Computed values

half-Heusler ZrCoAs
functional: r²SCAN
hole conductivity effective mass (directional harmonic mean): 1.169 m₀

tetragonal Mg2CdZnS4 in I-42m
functional: PBEsol
hole conductivity effective mass (directional harmonic mean): 0.484 m₀

In2ScN3 in P-3m1
functional: PBEsol
hole conductivity effective mass (directional harmonic mean): 0.404 m₀
G_VRH: 109.9 GPa
Hill-averaged Young's modulus: 276.4 GPa
elastic stiffness coefficient c11: 364.5 GPa
elastic stiffness coefficient c12: 112.5 GPa

hexagonal Na2OsO4 in P-62m, -3.6% biaxial strain in the (0001) plane, other dimensions held
functional: PBE
remark: doubtful: the gap is so narrow that the bands may be inverted
hole conductivity effective mass (directional harmonic mean): 1.441 m₀

monoclinic CdHgZn2Te4 in Cm
functional: PW91
hole conductivity effective mass (directional harmonic mean): 0.112 m₀

rock-salt ZnO, -0.8% biaxial strain in the (001) plane
functional: RPBE
remark: doubtful
hole conductivity effective mass (directional harmonic mean): 0.790 m₀
expt.: unstrained ZnO (wurtzite, P63mc): hole mass 0.59 m_e (single value)

tetragonal MgZnO2 in P4/mmm, +1.2% biaxial strain in the (001) plane
functional: PBE
hole conductivity effective mass (directional harmonic mean): 0.769 m₀

rock-salt LiCl in Fm-3m, +3.6% biaxial strain in the (001) plane
functional: PBE
remark: doubtful
hole conductivity effective mass (directional harmonic mean): 1.191 m₀

rock-salt SrO in Fm-3m
functional: LDA
hole conductivity effective mass (directional harmonic mean): 0.807 m₀

LiBaAs in P-6m2, at 0.5 GPa
functional: r²SCAN
hole conductivity effective mass (directional harmonic mean): 0.234 m₀

orthorhombic SnSiO4 in Cmmm, on the lattice of SnGeO4
functional: PBEsol
hole conductivity effective mass (directional harmonic mean): 1.468 m₀

rock-salt SrS in Fm-3m, +1.5% shear strain between [001] and [110]
functional: GLLB-SC
hole conductivity effective mass (directional harmonic mean): 0.643 m₀

Y2Sc2Ga3N7 in Imm2
functional: PBEsol
hole conductivity effective mass (directional harmonic mean): 0.436 m₀
maximum phonon frequency at Γ (simulation cell): 655.9 cm^-1

rhombohedral NaNCO in R3m, +1% biaxial strain in the (0001) plane
functional: GLLB-SC
hole conductivity effective mass (directional harmonic mean): 2.251 m₀

rhombohedral CaCSe3 in R-3c
functional: PBE
remark: doubtful
hole conductivity effective mass (directional harmonic mean): 1.116 m₀

3C-GaP, at 2 GPa
functional: MS2
hole conductivity effective mass (directional harmonic mean): 0.239 m₀
expt.: GaP (F-43m) at ambient pressure: hole mass 0.5 m_e (298 K)

hexagonal CsCaBr3 in P63/mmc
functional: LDA
hole conductivity effective mass (directional harmonic mean): 0.885 m₀

orthorhombic GeSi3O8 in Pmmm, +0.8% biaxial strain in the (001) plane
functional: PBEsol
hole conductivity effective mass (directional harmonic mean): 1.248 m₀
strain-induced change in total energy: 2.331 meV/atom
average in-plane stress (tensile positive): 6.139 GPa

cubic Sn3SiC4 in P-43m, +0.5% biaxial strain in the (001) plane
functional: MS2
hole conductivity effective mass (directional harmonic mean): 0.500 m₀

Ge4STeSe2 in Pm
functional: PBEsol
hole conductivity effective mass (directional harmonic mean): 0.699 m₀

Rb3AgBr4 in Pm-3m
functional: r²SCAN
remark: doubtful
hole conductivity effective mass (directional harmonic mean): 1.024 m₀

MgO in Fm-3m
functional: PBE+D4
hole conductivity effective mass (directional harmonic mean): 0.855 m₀

2H-SiC in P63mc
functional: r2SCAN+rVV10
hole conductivity effective mass (directional harmonic mean): 0.695 m₀
expt.: SiC (phase not stated): hole mass 1 m_e (mean value)

orthorhombic SiS2 in Ibam
functional: r²SCAN
hole conductivity effective mass (directional harmonic mean): 1.447 m₀